| Crystal | Space group | Case | Theory | Remark | Result | observed |
|---|---|---|---|---|---|---|
| ordered CaAuIn0.5Ga1.5 | Cm, no. 8 | - | DFT (r2SCAN) | - | energy above the convex hull 16 meV per atom; cohesive energy Ec 3.37 eV atom⁻¹; electronic DOS g(EF) 0.27 per eV per atom; unenhanced Sommerfeld coefficient γ 2.52 mJ/(mol K²); calculated density 8.05 g/cc; formation energy per atom including spin-orbit coupling -0.640 eV atom⁻¹ | - |
| Sr2Ru2Ge2C | C2/m | - | DFT (r2SCAN) | - | energy above the convex hull 0.0 meV per atom; cohesive energy Ec 5.04 eV atom⁻¹; electronic DOS g(EF) 0.31 per eV per atom; unenhanced Sommerfeld coefficient γ 5.11 mJ/(mol K²); calculated density 6.21 g/cc | - |
| Ni2 Te1 | P-3m1, no. 164 | - | r2SCAN+rVV10 | - | energy above the convex hull 15 meV per atom; cohesive energy Ec 4.23 eV atom⁻¹; electronic DOS g(EF) 0.60 per eV per atom; unenhanced Sommerfeld coefficient γ 4.26 mJ/(mol K²); calculated density 7.99 g/cc; formation energy per atom including spin-orbit coupling -0.118 eV atom⁻¹ | - |
| Co1 Fe1 Ga1 V1 | P42/mmc, no. 131 | - | PBEsol+DMFT | - | electronic specific-heat coefficient γ 16.648 mJ/(mol K²) | - |
| Ga1 Ir2 La1 P1 | P4/nmm, no. 129 | - | DFT (r2SCAN) | - | energy above the convex hull 23 meV per atom; cohesive energy Ec 5.86 eV atom⁻¹; electronic DOS g(EF) 0.57 per eV per atom; unenhanced Sommerfeld coefficient γ 6.70 mJ/(mol K²); calculated density 11.73 g/cc; formation energy per atom including spin-orbit coupling -0.972 eV atom⁻¹ | - |
| Cu1 Mg3 Rh3 Zn2 | P-62m, no. 189 | - | DFT (r2SCAN) | - | energy above the convex hull 78 meV per atom; cohesive energy Ec 3.49 eV atom⁻¹; electronic DOS g(EF) 0.31 per eV per atom; unenhanced Sommerfeld coefficient γ 6.66 mJ/(mol K²); calculated density 7.38 g/cc | - |
| Au1 Ni5 Te8 | F-43m, no. 216 | - | DFT (r2SCAN) | - | energy above the convex hull 21 meV per atom; cohesive energy Ec 3.39 eV atom⁻¹; electronic DOS g(EF) 0.54 per eV per atom; unenhanced Sommerfeld coefficient γ 17.8 mJ/(mol K²); calculated density 7.84 g/cc; formation energy per atom including spin-orbit coupling -0.182 eV atom⁻¹ | - |
| ordered Hf0.2Zr0.8C | I4/mmm, no. 139 | - | DFT (r2SCAN) | - | energy above the convex hull 3 meV per atom; cohesive energy Ec 7.74 eV atom⁻¹; electronic DOS g(EF) 0.12 per eV per atom; unenhanced Sommerfeld coefficient γ 0.58 mJ/(mol K²); calculated density 7.73 g/cc; formation energy per atom including spin-orbit coupling -1.017 eV atom⁻¹ | - |
| Co3 Cu1 Pt4 | P4/mmm, no. 123 | - | PBEsol+DMFT | - | electronic specific-heat coefficient γ 150.00 mJ/(mol K²) | - |
| calcium zinc oxysulfide (CaZnOS) | Cmc21, no. 36 | - | DFT (r2SCAN) | - | S_vib(50 K) 7.2 J/(mol K); S_vib(100 K) 27.6 J/(mol K); S_vib(200 K) 69.6 J/(mol K); S_vib(298 K) 102.0 J/(mol K); S_vib(600 K) 166.4 J/(mol K); S_vib(1000 K) 216.0 J/(mol K) | - |
| tin(II) iodide (SnI2) | C2/m, no. 12 | - | r2SCAN+rVV10 | - | isochoric molar heat capacity at 50 K 53.1 J/(mol K); isochoric molar heat capacity at 100 K 68.1 J/(mol K); isochoric molar heat capacity at 200 K 72.9 J/(mol K); isochoric molar heat capacity at 298 K 74.1 J/(mol K); isochoric molar heat capacity at 600 K 74.7 J/(mol K); isochoric molar heat capacity at 1000 K 74.7 J/(mol K) | heat capacity 78.5 J/(mol K) (298 K) |
| Al1 Ba1 H5 | Pna21, no. 33 | - | DFT (r2SCAN) | - | isochoric molar heat capacity at 50 K 20.3 J/(mol K); isochoric molar heat capacity at 100 K 35.7 J/(mol K); isochoric molar heat capacity at 200 K 57.4 J/(mol K); isochoric molar heat capacity at 298 K 79.1 J/(mol K); isochoric molar heat capacity at 600 K 126.7 J/(mol K); isochoric molar heat capacity at 1000 K 152.6 J/(mol K) | - |
| Ga2 Mn1 | P4/mmm, no. 123 | - | DFT (r2SCAN) | - | isochoric molar heat capacity at 50 K 19.8 J/(mol K); isochoric molar heat capacity at 100 K 45.3 J/(mol K); isochoric molar heat capacity at 200 K 64.5 J/(mol K); isochoric molar heat capacity at 298 K 69.9 J/(mol K); isochoric molar heat capacity at 600 K 73.5 J/(mol K); isochoric molar heat capacity at 1000 K 74.4 J/(mol K) | - |
| Fe2Pd3Pt2 | C2/m | - | DFT (r2SCAN) | - | energy above the convex hull 10 meV per atom; cohesive energy Ec 4.94 eV atom⁻¹; electronic DOS g(EF) 0.56 per eV per atom; unenhanced Sommerfeld coefficient γ 9.24 mJ/(mol K²); calculated density 13.44 g/cc; formation energy per atom including spin-orbit coupling -0.211 eV atom⁻¹ | - |
| Ni7 Sc1 | Fm-3m, no. 225 | - | DFT (r2SCAN) | - | energy above the convex hull 100 meV per atom; cohesive energy Ec 4.68 eV atom⁻¹; electronic DOS g(EF) 1.14 per eV per atom; unenhanced Sommerfeld coefficient γ 21.44 mJ/(mol K²); calculated density 8.29 g/cc | - |
| Rb2PbAc6SnTe6 | Fm-3m | - | r2SCAN+rVV10, harmonic, at constant volume | - | constant-volume heat capacity at 298 K (r2SCAN, harmonic approximation) 394 J/(mol K) | - |
| B2 Ga1 V5 | I4/mcm, no. 140 | - | DFT (r2SCAN) | - | energy above the convex hull 46 meV per atom; cohesive energy Ec 5.38 eV atom⁻¹; electronic DOS g(EF) 0.48 per eV per atom; unenhanced Sommerfeld coefficient γ 9.04 mJ/(mol K²); calculated density 6.29 g/cc | - |
| infinite-layer CaCuO2 | - | +2% uniaxial deformation along [100], cell otherwise fixed | PBEsol+DMFT | - | electronic specific-heat coefficient γ 4.136 mJ/(mol K²) | - |
| N1 Pt1 Ti2 V1 | P4/mmm, no. 123 | - | DFT (r2SCAN) | - | energy above the convex hull 0.0 meV per atom; cohesive energy Ec 6.15 eV atom⁻¹; electronic DOS g(EF) 0.29 per eV per atom; unenhanced Sommerfeld coefficient γ 3.45 mJ/(mol K²); calculated density 8.96 g/cc; formation energy per atom including spin-orbit coupling -1.248 eV atom⁻¹ | - |
| Mo2CrTaN4 | P-3m1 | on the lattice of Mo2CrRuN4 | PBEsol+DMFT | - | electronic specific-heat coefficient γ 16.472 mJ/(mol K²) | - |
| amorphous 81.7ZrO2-18.3Y2O3 (mol%) | - | - | r2SCAN+rVV10 | a learned potential made the glass | phonon entropy at 300 K 2.36 k_B per atom; zero point energy EZP 65.4 meV per atom | - |
| Hf1 Te6 Ti2 | P-31m, no. 162 | - | PBEsol+DMFT | - | electronic specific-heat coefficient γ 10.206 mJ/(mol K²) | - |
| anti-PbCl2-type rubidium sulfide (Rb2S) | - | - | r2SCAN+rVV10 | - | isochoric molar heat capacity at 50 K 42.3 J/(mol K); isochoric molar heat capacity at 100 K 61.8 J/(mol K); isochoric molar heat capacity at 200 K 71.1 J/(mol K); isochoric molar heat capacity at 298 K 73.2 J/(mol K); isochoric molar heat capacity at 600 K 74.4 J/(mol K); isochoric molar heat capacity at 1000 K 74.7 J/(mol K) | - |
| V4GaGe | P4/mmm | - | PBEsol+DMFT | - | electronic specific-heat coefficient γ 14.826 mJ/(mol K²) | - |